r2SCAN run on monoclinic SrSiN2 (P21/c) finished: position of the strongest Raman peak = 299 cm⁻¹, percentage share of the strongest Raman line in the spectrum's area = 14, Raman scattering efficiency of the most intense mode = 40 ×10⁻⁹ per cm per sr, spectrally integrated Raman efficiency (all bands) = 280 ×10⁻⁹ per cm per sr, Tr(ε∞)/3 = 4.43
r2SCAN run on rhombohedral BeS (R3m) finished: position of the strongest Raman peak = 564 cm⁻¹, percentage share of the strongest Raman line in the spectrum's area = 51, Raman scattering efficiency of the most intense mode = 57 ×10⁻⁹ per cm per sr, spectrally integrated Raman efficiency (all bands) = 110 ×10⁻⁹ per cm per sr, Tr(ε∞)/3 = 4.94
r2SCAN run on Cu2AuPS4 (I-42m) finished: position of the strongest Raman peak = 368 cm⁻¹, percentage share of the strongest Raman line in the spectrum's area = 48, Raman scattering efficiency of the most intense mode = 24000 ×10⁻⁹ per cm per sr, spectrally integrated Raman efficiency (all bands) = 49000 ×10⁻⁹ per cm per sr, Tr(ε∞)/3 = 9.71
r2SCAN run on Ta2O5 (Pmmn) finished: position of the strongest Raman peak = 51 cm⁻¹, percentage share of the strongest Raman line in the spectrum's area = 34, Raman scattering efficiency of the most intense mode = 2600 ×10⁻⁹ per cm per sr, spectrally integrated Raman efficiency (all bands) = 7600 ×10⁻⁹ per cm per sr, Tr(ε∞)/3 = 4.71 [experiment: Ta2O5 (phase not stated): electronic permittivity 4.84 (from refractive index squared)]
r2SCAN run on Cu2MgSiTeSe3 (Cm) finished: position of the strongest Raman peak = 197 cm⁻¹, percentage share of the strongest Raman line in the spectrum's area = 43, Raman scattering efficiency of the most intense mode = 5800 ×10⁻⁹ per cm per sr, spectrally integrated Raman efficiency (all bands) = 14000 ×10⁻⁹ per cm per sr, Tr(ε∞)/3 = 7.74
r2SCAN+rVV10 and r2SCAN run on trigonal ScSiTe3 (P-31m) finished: position of the strongest Raman peak = 148 cm⁻¹, percentage share of the strongest Raman line in the spectrum's area = 37, Raman scattering efficiency of the most intense mode = 6600 ×10⁻⁹ per cm per sr, spectrally integrated Raman efficiency (all bands) = 18000 ×10⁻⁹ per cm per sr, Tr(ε∞)/3 = 9.35
r2SCAN+rVV10 and r2SCAN run on orthorhombic C5H9ErN2O8 (C2221) finished: position of the strongest Raman peak = 145 cm⁻¹, percentage share of the strongest Raman line in the spectrum's area = 6, Raman scattering efficiency of the most intense mode = 37 ×10⁻⁹ per cm per sr, spectrally integrated Raman efficiency (all bands) = 600 ×10⁻⁹ per cm per sr, Tr(ε∞)/3 = 2.50
r2SCAN+rVV10 and r2SCAN run on tetragonal La2BaS4 (I-42d) finished: position of the strongest Raman peak = 178 cm⁻¹, percentage share of the strongest Raman line in the spectrum's area = 39, Raman scattering efficiency of the most intense mode = 410 ×10⁻⁹ per cm per sr, spectrally integrated Raman efficiency (all bands) = 1100 ×10⁻⁹ per cm per sr, Tr(ε∞)/3 = 6.58
r2SCAN run on orthorhombic Nb2O5 (P212121) finished: position of the strongest Raman peak = 715 cm⁻¹, percentage share of the strongest Raman line in the spectrum's area = 23, Raman scattering efficiency of the most intense mode = 670 ×10⁻⁹ per cm per sr, spectrally integrated Raman efficiency (all bands) = 3000 ×10⁻⁹ per cm per sr, Tr(ε∞)/3 = 4.55
r2SCAN run on beta-TaON (P21/c) finished: position of the strongest Raman peak = 130 cm⁻¹, percentage share of the strongest Raman line in the spectrum's area = 18, Raman scattering efficiency of the most intense mode = 740 ×10⁻⁹ per cm per sr, spectrally integrated Raman efficiency (all bands) = 4200 ×10⁻⁹ per cm per sr, Tr(ε∞)/3 = 7.89